{"formula": "Ga2Pd4La2Ca", "sg": "C2/m, No. 12", "xc": "r²SCAN", "average atomic basin volume of calcium from Bader analysis [Å^3]": 15.1, "average atomic basin volume of lanthanum from Bader analysis [Å^3]": 23.2, "average atomic basin volume of palladium from Bader analysis [Å^3]": 24.1, "average atomic basin volume of gallium from Bader analysis [Å^3]": 20.1}
{"formula": "Ce3N4", "sg": "R-3m, No. 166", "xc": "r²SCAN", "average atomic basin volume of cerium from Bader analysis [Å^3]": 16.8, "average atomic basin volume of nitrogen from Bader analysis [Å^3]": 14.2}
{"formula": "AuCaSi", "sg": "C2/m, No. 12", "xc": "r²SCAN", "average atomic basin volume of calcium from Bader analysis [Å^3]": 13.3, "average atomic basin volume of gold from Bader analysis [Å^3]": 27.4, "average atomic basin volume of silicon from Bader analysis [Å^3]": 20.2}
{"formula": "Y2Ni2Al", "sg": "Cmmm", "xc": "r²SCAN", "average atomic basin volume of yttrium from Bader analysis [Å^3]": 15.9, "average atomic basin volume of nickel from Bader analysis [Å^3]": 19.7, "average atomic basin volume of aluminum from Bader analysis [Å^3]": 24.9}